crystal  symmetry  system  theory  remark  S (900 K, doping 1e+18 cm⁻³) [μV/K]  S (900 K, doping 1e+19 cm⁻³) [μV/K]  S (900 K, doping 1e+20 cm⁻³) [μV/K]  S (900 K, doping 1e+21 cm⁻³) [μV/K]
LaBiO3  R-3  holes  r2SCAN + spin-orbit coupling  -  791  593  395  200
Na2Au  I4/mcm  hole carriers  r2SCAN + spin-orbit coupling  The undoped crystal's own electrons and holes change the coefficient by 10 μV/K or more up to 10²¹ per cm³ at 300 K, up to 10²¹ at 600 K and up to 10²¹ at 900 K, and the second set's often at heavier doping and lower temperature too. Those values, of which some even have their sign reversed, hang on the overlap, and on giving electrons and holes the same relaxation time. r2SCAN can close a real gap  -5  -5  -5  -6